DFT results

Compound & Symmetry & Functional & Remark & Result \\
\hline
calcium titanium germanide (Ca2Ti3Ge4) & P2_1/c & GGA-PBEsol & - & conventional cell volume 333.9 Å³; number of atoms in the cell 18; volume per atom 18.55 Å³ \\
MgSc2HfTe6 & P-31c & r2SCAN+rVV10 & - & unit cell volume (20 atoms) 591.8 Å³ \\
Pt2NiAuAl6 intermetallic & P3m1 & optPBE-vdW & - & unit cell volume 161.6 Å³; number of formula units Z 1 \\
Hf4C3N & R-3m & r²SCAN & - & cell volume (hexagonal axes) 295.2 Å³; number of formula units Z 3; volume per atom 12.30 Å³ \\
calcium zirconium oxide (CaZrO3) & P4/mbm & MACE-MPA-0 (machine-learned potential) & - & unit cell volume (10 atoms) 136.8 Å³; volume per atom 13.68 Å³ \\
yttrium tantalum oxide (Y3TaO7) & Cmcm & PET-OMat-S (machine-learned potential) & - & volume of the unit cell 590.7 Å³; number of atoms in the cell 44 \\
antimony selenide iodide (SbSeI) & Pnma & PBE+D3(BJ) & - & conventional cell volume (12 atoms) 368.3 Å³ \\
Rh4Bi4SeS3 & R3 & HSE & - & volume of the unit cell (hexagonal axes) 708.2 Å³; number of atoms in the cell 36; volume per atom 19.67 Å³ \\
zinc(II) oxide (ZnO) & P3m1 & SevenNet-0 (machine-learned potential) & - & cell volume V 124.1 Å³; number of formula units Z 5 \\
erbium sulfide (ErS2) & P4/nmm & GGA-PBEsol & - & unit-cell volume 110.7 Å³; number of atoms in the cell 6; volume per atom 18.45 Å³ \\
Ge7Sb & R3m & r2SCAN+SOC & - & conventional cell volume (hexagonal axes, 24 atoms) 493.7 Å³ \\
europium dysprosium silicide (Eu3Dy2Si3) & I4/mcm & r²SCAN & - & conventional cell volume 4230 Å³; number of atoms in the cell 160 \\
manganese iridium rhodium selenide (Mn3IrRhSe8) & Cm & MACE-MPA-0 (machine-learned potential) & not the ground state & unit-cell volume 582.9 Å³; number of atoms in the cell 26 \\
K2P2S6 & Immm & r2SCAN+rVV10 & - & cell volume V 503.4 Å³; number of atoms in the cell 20 \\
Ni6Zn2C & Fm-3m & GGA-PBEsol & - & cell volume 374.1 Å³; number of formula units Z 4 \\
Cu2GaSe2S & Cc & HSE & - & unit cell volume (24 atoms) 491.8 Å³ \\